First-principles data

Cs2CdSn3Se8 (P212121), Cd vacancy / HSE06 (remark: further charges may be stable) / trap level Et − Ev (2+/0) 0.51 eV / trap depth Ec − Et (2+/0) 1.51 eV / trap level Et − Ev (0/2-) 1.73 eV / trap depth Ec − Et (0/2-) 0.29 eV
Pd5 Sb3 Sr1 (Cmcm, no. 63) / r2SCAN / absorptive part of the interband relative permittivity at 0.5 eV 64 / absorptive part of the interband relative permittivity at 0.75 eV 49 / absorptive part of the interband relative permittivity at 1 eV 40 / absorptive part of the interband relative permittivity at 1.25 eV 29 / absorptive part of the interband relative permittivity at 1.5 eV 22 / absorptive part of the interband relative permittivity at 2 eV 13